Q: What does DFT-LDA give for NaCl (P63/mmc)?
A: The unit cell volume is 84.97 Å³ and the number of atoms in the cell is 4.